{"formula": "trigonal GdSiBr", "sg": "#164", "xc": "r²SCAN+rVV10", "interlayer slip barrier per unit area [meV/Å^2]": 1.27, "barrier height for layer gliding (at the higher-barrier gap where there are two) [meV/Å^2]": 1.27}
{"formula": "Sc3MgN", "sg": "Pm", "xc": "r²SCAN", "shear modulus [GPa]": 38.6, "Young's modulus E [GPa]": 98.7, "Poisson ratio": 0.28, "ρ [g cm⁻³]": 3.03, "bulk modulus (K) [GPa]": 73.9, "universal anisotropic index": 1.8}